Simulation summary

TlUO3 (Pm-3m); harmonic phonons (r²SCAN, with PBEsol+U's Born charges); average force constant of the Tl atoms from the r2SCAN meta-GGA: 40 N/m; one-dimensional root-mean-square displacement of thallium at 298 K from r2SCAN: 0.1193 angstrom; frequency of the softest of the zone-centre optic and cell-doubling modes calculated with r2SCAN: 48 1/cm